First-principles data

Formula, Symmetry, Theory, Formation energy per atom [eV atom⁻¹]
ReIrGa2Al2, F222, r²SCAN, -0.5